Calculated properties

r2SCAN meta-GGA predicts that ordered Hf0.5Zr0.5O2 (P21/c) has a cell volume (12 atoms) of 152.5 Å³ and a volume per atom of 12.71 Å³. SOGGA11 predicts that monoclinic Sr2CaIn3Bi6 (C2/m) has a cell volume (Z = 2) of 754.0 Å³. PBEsol+D3(BJ) predicts that orthorhombic CdZnO2 (Pmn21) (remark: doubtful: it relaxed to a cell whose proportions differ from the given one's by over 8%) has a cell volume of 105.0 Å³, a number of formula units Z of 2 and a volume per atom of 13.13 Å³. DFT (PBE) gives NiSi2 (Fm-3m) a cell volume of 162.0 Å³ and a number of formula units Z of 4. PET-OMAD-S (machine-learned potential) gives simple cubic arsenic a cell volume of 19.55 Å³ and a number of atoms in the cell of 1. r2SCAN meta-GGA gives orthorhombic Au3Cu (Pmmn) a cell volume of 129.4 Å³ and a number of atoms in the cell of 8. DFT (PBE) predicts that rhombohedral CsBiS2 (R-3m) has a cell volume (hexagonal axes, 12 atoms) of 375.6 Å³ and a volume per atom of 31.30 Å³. r2SCAN meta-GGA predicts that orthorhombic ZrNb2ON4 (Cmcm) has a cell volume of 432.6 Å³, a number of formula units Z of 4 and a volume per atom of 13.52 Å³. GFN1-xTB (tight binding) gives tetragonal Al2PAs (P-4m2) a cell volume of 171.9 Å³ and a number of formula units Z of 2. r2SCAN+rVV10 gives orthorhombic HfGeSe3 (Pnma) a cell volume of 519.8 Å³ and a number of atoms in the cell of 20. DFT (PBEsol) gives tetragonal BaCaNi2Si2 (P4mm) a cell volume (6 atoms) of 131.9 Å³. PET-OMAD-S+D3(BJ) (machine-learned potential) predicts that monoclinic In2SSe2 (Cc) has a cell volume (Z = 4) of 522.9 Å³. r2SCAN meta-GGA gives monoclinic Rb2Li4Ac2BiSb3 (Cm) a cell volume (Z = 2) of 783.3 Å³. HSE06+D3(BJ) predicts that monoclinic CH2As4 (Pm) has a cell volume (Z = 1) of 113.1 Å³. r2SCAN meta-GGA gives tetragonal Pd12In3Bi (P4/mmm) a cell volume of 260.5 Å³ and a number of formula units Z of 1. r2SCAN meta-GGA predicts that trigonal IrSeBr (P-3m1) has a cell volume of 141.5 Å³ and a number of formula units Z of 2. r2SCAN meta-GGA predicts that BaAu3GaS4 (P-1) has a cell volume (18 atoms) of 468.0 Å³ and a volume per atom of 26.00 Å³. r2SCAN+D4 predicts that triclinic PaXeF9 (P1) has a cell volume (22 atoms) of 342.1 Å³. r2SCAN+rVV10 gives orthorhombic TlCu2Br3 (Cmcm) a cell volume (24 atoms) of 624.2 Å³. SevenNet-0 (machine-learned potential) predicts that monoclinic ScInSi2O7 (C2) has a cell volume of 267.2 Å³, a number of formula units Z of 2 and a volume per atom of 12.14 Å³. DFT-LDA predicts that SnSiO4 (Cmmm) has a cell volume of 117.0 Å³, a number of atoms in the cell of 12 and a volume per atom of 9.749 Å³. r2SCAN+rVV10 predicts that NaLi3Sr2S4 (P3m1) has a cell volume of 213.9 Å³ and a number of atoms in the cell of 10. r2SCAN meta-GGA predicts that Cu2GaAlO4 (P-3m1) has a cell volume of 83.12 Å³ and a number of formula units Z of 1. r2SCAN meta-GGA predicts that BaSr3Al8 (P3m1) has a cell volume of 290.6 Å³ and a number of formula units Z of 1. DFT (PBE) gives tetragonal Lu12FeNi2Ga2 (I4/mmm) a cell volume (Z = 2) of 805.1 Å³ and a volume per atom of 23.68 Å³. EAM (force field) gives TiTa (Pmmn) (remark: doubtful: it relaxed to a cell whose proportions differ from the given one's by over 8%) a cell volume (4 atoms) of 70.88 Å³. r2SCAN meta-GGA gives CdGaPS (R3m) a cell volume (hexagonal axes) of 269.8 Å³ and a number of atoms in the cell of 12. HISS+SOC predicts that cubic MoIrGe (F-43m) has a cell volume of 200.5 Å³ and a number of formula units Z of 4. r2SCAN meta-GGA predicts that hexagonal TiMo2In2C2 (P63/mmc) has a cell volume of 202.9 Å³ and a number of atoms in the cell of 14. PET-OMat-S (machine-learned potential) predicts that monoclinic zinc metagermanate (ZnGeO3) (C2/m) has a cell volume of 219.7 Å³ and a number of formula units Z of 4. DFT (PBEsol) gives AlB2-type hafnium diboride (P6/mmm) a cell volume of 29.19 Å³ and a number of atoms in the cell of 3. DFT-LDA gives CdZnSe2 (P3m1) a cell volume of 99.12 Å³ and a number of formula units Z of 1.